## (KrF2)2·HF in Cm, no. 8
DFT-HSE06 results
calculated band gap: 4.98 eV

## IrPdSi2 in Pmc21, no. 26
DFT-HSE06 results
formation enthalpy: -0.79 eV atom⁻¹

## Cs3Au3As2 in R-3m, no. 166
r2SCAN+rVV10 results
in-plane (ab) hole effective mass: 0.99 mₑ
hole mass parallel to the c-axis: 0.72 mₑ

## cadmium/gallium nitride (0001) contact
DFT-r2SCAN results
interface energy per unit area: 0.96 J m-2

## orthorhombic perovskite ScVO3
r2SCAN+rVV10 results
total magnetic moment per atom: 0.40 μB/atom

## La3Pd4Ga2 in C2/m
DFT-r2SCAN results
G: 13.7 GPa
modulus of elasticity: 38.8 GPa
Poisson's ratio ν: 0.42
calculated density: 8.15 g/cm^3
K: 78.5 GPa
A^U: 0.92

## Zr5MnRu4 in P4/mmm, no. 123
DFT-r2SCAN results
fractional change in magnetic moment per fractional change in volume: 2.90
K: 128 GPa

## Ti3C2 MXene in P63/mmc
DFT-r2SCAN results
ω_p: 2.83 eV
rms band velocity at the Fermi level: 3.73 ×10⁵ m/s
product of electrical resistivity ρ and carrier mean free path λ: 23.4 ×10⁻¹⁶ Ω m²
minimum plasma energy ħω_p: 2.04 eV
plasma frequency along the direction where it is highest: 3.15 eV
resistivity scaling figure of merit ρλ for the best axis: 19.0 ×10⁻¹⁶ Ω m²